Computed values

When interstitial O in BaSm2PtO5 in P4/mbm (in the growth that favours it most) is calculated with r²SCAN with HSE06 band edges (remark: further charges may be stable), the energy of formation for net charge 0 with the electron chemical potential at the VBM is 1.91 eV, the energy of formation for net charge -1 with the electron chemical potential at the VBM is 3.41 eV and the energy of formation for net charge -2 with the electron chemical potential at the VBM is 6.07 eV.
When substitutional chlorine on the oxygen site in AgTaO3 in R-3c (in equilibrium with the phases into which the crystal would decompose) is calculated with r²SCAN with HSE06 band edges (remark: further charges may be stable), the energy of formation for net charge 0 with the electron chemical potential at the VBM is 4.68 eV.
When substitutional chromium on the silicon site in BaSiF6 in R-3m (in the growth that favours it most) is calculated with r²SCAN with HSE06 band edges, the energy of formation for net charge +2 with the electron chemical potential at the VBM is -2.08 eV, the energy of formation for net charge +1 with the electron chemical potential at the VBM is -1.87 eV, the energy of formation for net charge -1 with the electron chemical potential at the VBM is 3.82 eV, the energy of formation for net charge -2 with the electron chemical potential at the VBM is 12.69 eV and the energy of formation for net charge -3 with the electron chemical potential at the VBM is 23.63 eV.
When F on O's site in Sr5V3O12F in P63/m (site 12i at 0.09 0.34 0.57, in the growth that favours it most) is calculated with r²SCAN with HSE06 band edges (remark: further charges may be stable), the energy of formation for net charge +1 with the electron chemical potential at the VBM is -2.58 eV and the energy of formation for net charge 0 with the electron chemical potential at the VBM is 1.17 eV.
We ran r²SCAN+rVV10 with HSE06 band edges on substitutional nitrogen on the tellurium site in Na3NdSc2Te6 in C2/m (site 8j at 0.25 0.18 0.27, in the growth that favours it most) and found that its energy of formation for net charge +1 with the electron chemical potential at the VBM is 2.94 eV, its energy of formation for net charge 0 with the electron chemical potential at the VBM is 2.35 eV and its energy of formation for net charge -1 with the electron chemical potential at the VBM is 2.37 eV.
When antisite selenium on the zinc sublattice in ordered ZnSe0.5S0.5 in P-4m2 (in the growth that favours it most) is calculated with r²SCAN with HSE06 band edges, the energy of formation for net charge +2 with the electron chemical potential at the VBM is 1.16 eV, the energy of formation for net charge +1 with the electron chemical potential at the VBM is 1.34 eV, the energy of formation for net charge 0 with the electron chemical potential at the VBM is 1.96 eV, the energy of formation for net charge -1 with the electron chemical potential at the VBM is 3.97 eV and the energy of formation for net charge -2 with the electron chemical potential at the VBM is 5.99 eV.
We ran r²SCAN+rVV10 with HSE06 band edges on a vacancy on the antimony sublattice in orthorhombic Sb2S3 (site 4c at 0.03 0.25 0.17, in the growth that favours it most) (remark: further charges may be stable) and found that its energy of formation for net charge +3 with the electron chemical potential at the VBM is -0.11 eV, its energy of formation for net charge +2 with the electron chemical potential at the VBM is 0.14 eV, its energy of formation for net charge +1 with the electron chemical potential at the VBM is 0.20 eV, its energy of formation for net charge 0 with the electron chemical potential at the VBM is 1.49 eV, its energy of formation for net charge -1 with the electron chemical potential at the VBM is 1.94 eV and its energy of formation for net charge -2 with the electron chemical potential at the VBM is 3.10 eV.
When substitutional lanthanum on the silicon site in 3C-SiC in F-43m (in the growth that favours it most) is calculated with r²SCAN with HSE06 band edges, the energy of formation for net charge 0 with the electron chemical potential at the VBM is 6.66 eV and the energy of formation for net charge -1 with the electron chemical potential at the VBM is 8.19 eV.
When a vacancy on the indium sublattice in InTe in R-3m (in the growth that favours it most) is calculated with r²SCAN+rVV10 with HSE06 band edges (remark: further charges may be stable), the energy of formation for net charge 0 with the electron chemical potential at the VBM is 1.03 eV, the energy of formation for net charge -1 with the electron chemical potential at the VBM is 1.06 eV, the energy of formation for net charge -2 with the electron chemical potential at the VBM is 2.18 eV and the energy of formation for net charge -3 with the electron chemical potential at the VBM is 3.37 eV.
We ran r²SCAN with HSE06 band edges on an oxygen interstitial in Ca11Al14O32 in C2 (in the growth that favours it most) and found that its energy of formation for net charge +2 with the electron chemical potential at the VBM is 1.71 eV, its energy of formation for net charge 0 with the electron chemical potential at the VBM is 1.47 eV, its energy of formation for net charge -1 with the electron chemical potential at the VBM is 4.06 eV and its energy of formation for net charge -2 with the electron chemical potential at the VBM is 7.31 eV.
When substitutional lanthanum on the mercury site in Cu2HgGeTe2Se2 in C2 (in the growth that favours it most) is calculated with r²SCAN+rVV10 with HSE06 band edges, the energy of formation for net charge +1 with the electron chemical potential at the VBM is 1.60 eV, the energy of formation for net charge 0 with the electron chemical potential at the VBM is 2.02 eV and the energy of formation for net charge -1 with the electron chemical potential at the VBM is 3.15 eV.
When substitutional magnesium on the sodium site in NaTa3O8 in Ibam (in the growth that favours it most) is calculated with r²SCAN with HSE06 band edges, the energy of formation for net charge +1 with the electron chemical potential at the VBM is -2.57 eV and the energy of formation for net charge 0 with the electron chemical potential at the VBM is 1.65 eV.
We ran r²SCAN with HSE06 band edges on substitutional lanthanum on the calcium site in Ca4Nb2O9 in P2_1/c (site 4e at 0.29 0.5 0.77, in the growth that favours it most) (remark: further charges may be stable) and found that its energy of formation for net charge +1 with the electron chemical potential at the VBM is -4.01 eV and its energy of formation for net charge 0 with the electron chemical potential at the VBM is 0.32 eV.
We ran r²SCAN+rVV10 with HSE06 band edges on substitutional fluorine on the oxygen site in BiCuO2 in P2_1/m (site 2e at 0.12 0.25 0.7, in the growth that favours it most) and found that its energy of formation for net charge +1 with the electron chemical potential at the VBM is -0.23 eV and its energy of formation for net charge -1 with the electron chemical potential at the VBM is 3.02 eV.
When substitutional tin on the indium site in Zn3InGaO6 in R3m (in the growth that favours it most) is calculated with r²SCAN with HSE06 band edges, the energy of formation for net charge +1 with the electron chemical potential at the VBM is -2.69 eV and the energy of formation for net charge 0 with the electron chemical potential at the VBM is 0.08 eV.
We ran r²SCAN with HSE06 band edges on hydrogen at an interstitial site in CaTi2O4-type MgAl2O4 (in the growth that favours it most) (remark: further charges may be stable) and found that its energy of formation for net charge +1 with the electron chemical potential at the VBM is -1.69 eV and its energy of formation for net charge -1 with the electron chemical potential at the VBM is 8.94 eV.
We ran r²SCAN+rVV10 with HSE06 band edges on interstitial S in RbNaS in P4/nmm (in the growth that favours it most) and found that its energy of formation for net charge +2 with the electron chemical potential at the VBM is 0.60 eV, its energy of formation for net charge +1 with the electron chemical potential at the VBM is 0.62 eV, its energy of formation for net charge 0 with the electron chemical potential at the VBM is 0.88 eV, its energy of formation for net charge -1 with the electron chemical potential at the VBM is 4.38 eV and its energy of formation for net charge -2 with the electron chemical potential at the VBM is 7.54 eV.
We ran r²SCAN with HSE06 band edges on substitutional beryllium on the boron site in Ca5(BO3)3F in Cm (site 4b at 0.42 0.3 0.05, in the growth that favours it most) and found that its energy of formation for net charge 0 with the electron chemical potential at the VBM is 1.76 eV and its energy of formation for net charge -1 with the electron chemical potential at the VBM is 3.06 eV.
When antisite thallium on the rubidium sublattice in Rb3Tl2I5 in C2/m (site 4i at 0.2 0 0.8, in the growth that favours it most) is calculated with r²SCAN+rVV10 with HSE06 band edges (remark: further charges may be stable), the energy of formation for net charge 0 with the electron chemical potential at the VBM is 0.00 eV.
When substitutional rhenium on the molybdenum site in ordered W0.5Mo0.5Se2 in P-6m2 (in the growth that favours it most) is calculated with r²SCAN+rVV10 with HSE06 band edges, the energy of formation for net charge +1 with the electron chemical potential at the VBM is 0.07 eV, the energy of formation for net charge 0 with the electron chemical potential at the VBM is 0.93 eV and the energy of formation for net charge -1 with the electron chemical potential at the VBM is 2.64 eV.
When antisite copper on the silver sublattice in AgCu2PS4 in I-42m (in the growth that favours it most) is calculated with r²SCAN with HSE06 band edges, the energy of formation for net charge +2 with the electron chemical potential at the VBM is 0.92 eV, the energy of formation for net charge +1 with the electron chemical potential at the VBM is 0.43 eV, the energy of formation for net charge 0 with the electron chemical potential at the VBM is 0.21 eV, the energy of formation for net charge -1 with the electron chemical potential at the VBM is 2.83 eV and the energy of formation for net charge -2 with the electron chemical potential at the VBM is 4.95 eV.
When a vacancy on the vanadium sublattice in orthorhombic BiVO4 (in the growth that favours it most) is calculated with r²SCAN with HSE06 band edges (remark: further charges may be stable), the energy of formation for net charge -3 with the electron chemical potential at the VBM is 10.28 eV and the energy of formation for net charge -5 with the electron chemical potential at the VBM is 13.62 eV.
When F vacancy in SrMgSbF in P4/nmm (in the growth that favours it most) is calculated with r²SCAN with HSE06 band edges, the energy of formation for net charge +1 with the electron chemical potential at the VBM is -0.61 eV, the energy of formation for net charge 0 with the electron chemical potential at the VBM is 0.62 eV and the energy of formation for net charge -1 with the electron chemical potential at the VBM is 2.88 eV.
We ran r²SCAN with HSE06 band edges on substitutional nitrogen on the oxygen site in BaAl2O(BO3)2 in R32 (site 18f at 0.03 0.57 0.93, in the growth that favours it most) and found that its energy of formation for net charge +1 with the electron chemical potential at the VBM is 1.73 eV, its energy of formation for net charge 0 with the electron chemical potential at the VBM is 2.69 eV and its energy of formation for net charge -1 with the electron chemical potential at the VBM is 5.86 eV.